crystal & space group & method & ΔEf [eV atom⁻¹] \\
\hline
tetragonal CaHfPt₂Al & No. 119 & PET-OMAD-S (machine-learned potential) & -0.93 \\
orthorhombic CaO₃ & No. 41 & DFT (r2SCAN) & -1.54 \\